First-principles data

Q: What does PET-OMat-S (machine-learned potential) give for La2Ag2SiGa (P3m1, #156)?
A: The unit cell volume is 146.3 Å³ and the number of atoms in the cell is 6.

Q: What does MACE-MPA-0 (machine-learned potential) give for potassium metatitanate (K2TiO3) (Immm, #71)?
A: The unit cell volume is 167.8 Å³, the number of formula units Z is 2 and the volume per atom is 13.98 Å³.

Task: estimate the DFT (r2SCAN) result for LaPtAu (Pnma, #62).
Answer: unit cell volume (12 atoms) 271.0 Å³

Task: estimate the DFT (r2SCAN) result for zinc-blende boron nitride.
Answer: unit cell volume 47.17 Å³, number of atoms in the cell 8 and volume per atom 5.897 Å³

Q: What does DFT-PBEsol give for HfTi4NbC6 (P3m1, #156)?
A: The unit cell volume is 125.8 Å³ and the number of formula units Z is 1.

Task: estimate the DFT (r2SCAN) result for AgZrO3 (P21, #4).
Answer: unit cell volume (Z = 16) 997.6 Å³ and volume per atom 12.47 Å³

Q: What does DFT (r2SCAN) give for LaPd4P2 (P42/mnm)?
A: The unit cell volume is 234.4 Å³ and the number of formula units Z is 2.

Q: What does r2SCANh give for Na2Nb4O11 (R3c, #161)?
A: The unit cell volume (hexagonal axes, Z = 6) is 1222 Å³ and the volume per atom is 11.98 Å³.

Q: What does DFT (r2SCAN) give for YAuOSe (Cmme, #67)?
A: The unit cell volume (Z = 4) is 300.9 Å³ and the volume per atom is 18.81 Å³.

Task: estimate the DFT-PBEsol result for MgZnSi2O6 (R3, #146).
Answer: unit cell volume (hexagonal axes) 267.7 Å³ and number of formula units Z 3

Q: What does DFT-PBEsol give for ZB gallium monoarsenide?
A: The unit cell volume (8 atoms) is 181.7 Å³.

Q: What does DFT-PBE give for face-centered cubic copper?
A: The unit cell volume is 47.42 Å³, the number of atoms in the cell is 4 and the volume per atom is 11.86 Å³.

Task: estimate the r2SCAN+rVV10 result for Sc2Sn3I8Br4 (P-1, #2).
Answer: unit cell volume (17 atoms) 645.8 Å³ and volume per atom 37.99 Å³

Task: estimate the DFT (r2SCAN) result for Cu2MgSiSeS3 (Cm, #8).
Answer: unit cell volume (Z = 2) 309.0 Å³ and volume per atom 19.31 Å³

Task: estimate the rev-vdW-DF2 result for Ag2HgSiSTe3 (Cm, #8).
Answer: unit cell volume 476.0 Å³ and number of formula units Z 2

Task: estimate the DFT-PBEsol result for YNi2Ge2 (I4/mmm, #139).
Answer: unit cell volume (Z = 2) 156.0 Å³